Computed values

At the MACE-MPA-0 (machine-learned potential) level, LiScAgAl (I-4m2) shows a cell volume per atom of 17.2 Å³/atom.
According to r²SCAN+rVV10, C₁₁H₆F₅NO₂ (P1̄) has a cell volume per atom of 10.1 Å³/atom.